DFT results

Formula; Symmetry; Theory; Wavelength (dip in reflectance) [nm]; Reflectance (dip in reflectance) [%]
Li2Mn2As2H; I4/mmm; r2SCAN; 530; 27